Calculated properties

crystal  symmetry  system  theory  result
Ca$_{2}$BiZrO$_{6}$  R3  -  r²SCAN  50 K vibrational entropy 13 J/(mol K); 100 K vibrational entropy 52 J/(mol K); 200 K vibrational entropy 144 J/(mol K); 298 K vibrational entropy 220 J/(mol K); 600 K vibrational entropy 378 J/(mol K); 1000 K vibrational entropy 502 J/(mol K)
CeAc4N5  I4  -  r²SCAN  E$_{hull}$ 10 meV/atom; atomisation energy per atom 5.56 eV per atom; D(E$_{F}$) 0.38 per eV per atom; band value of the electronic specific heat coefficient 8.9 mJ/(mol K²); density 9.10 g/cc; heat of formation with spin-orbit effects included -1.364 eV per atom
Ba$_{2}$GeSe$_{4}$  Ama2  -  r²SCAN+rVV10  50 K vibrational entropy 56.7 J/(mol K); 100 K vibrational entropy 131.6 J/(mol K); 200 K vibrational entropy 234.5 J/(mol K); 298 K vibrational entropy 299.6 J/(mol K); 600 K vibrational entropy 419.3 J/(mol K); 1000 K vibrational entropy 508.2 J/(mol K)
La$_{2}$HfO$_{5}$  Pnma  -  r²SCAN  50 K vibrational entropy 14.4 J/(mol K); 100 K vibrational entropy 52.0 J/(mol K); 200 K vibrational entropy 127.2 J/(mol K); 298 K vibrational entropy 188.0 J/(mol K); 600 K vibrational entropy 312.0 J/(mol K); 1000 K vibrational entropy 410.4 J/(mol K)
LaRhAs  I4$_{1}$md  -2.25% equibiaxial strain in (001)  PBEsol+DMFT  Sommerfeld coefficient γ 3.852 mJ/(mol K²)
Ba$_{10}$TiRu$_{4}$O$_{20}$  Fmm2  -  r²SCAN  E$_{hull}$ 3 meV/atom; atomisation energy per atom 5.55 eV per atom; D(E$_{F}$) 0.24 per eV per atom; band value of the electronic specific heat coefficient 19.9 mJ/(mol K²); density 6.64 g/cc
MnPd$_{6}$Zn  P4/mmm  -  r²SCAN  E$_{hull}$ 24 meV/atom; atomisation energy per atom 4.01 eV per atom; D(E$_{F}$) 0.88 per eV per atom; band value of the electronic specific heat coefficient 16.48 mJ/(mol K²); density 10.74 g/cc
ZnV2Se4  C2/m  +1% biaxial strain in the (001) plane  PBEsol+DMFT  Sommerfeld coefficient γ 26.103 mJ/(mol K²)
MnCuAl  P4/nmm  -  r²SCAN  E$_{hull}$ 68 meV/atom; atomisation energy per atom 3.76 eV per atom; D(E$_{F}$) 0.38 per eV per atom; band value of the electronic specific heat coefficient 2.70 mJ/(mol K²); density 6.14 g/cc
TiMoB$_{2}$  Pmc2$_{1}$  double counting: fixed, bands: pbesol, kelvin: 600  PBEsol+DMFT at 600 K with a fixed double counting  magnetic-ion PDOS normalized to the total DOS at the poorer DMFT gap edge (0 when the gap is absent or determined by a wide band) 0.00 %; electronic heat capacity coefficient by DMFT 1.856 mJ/(mol K²)
CrRh$_{2}$  P6$_{3}$/mmc  (0001) face, 19.1 Å thick  PBEsol+DMFT  Sommerfeld coefficient γ 7.965 mJ/(mol K²)
Zr$_{2}$CoCu  Amm2  -  r²SCAN  E$_{hull}$ 44 meV/atom; atomisation energy per atom 5.20 eV per atom; D(E$_{F}$) 0.59 per eV per atom; band value of the electronic specific heat coefficient 5.56 mJ/(mol K²); density 7.44 g/cc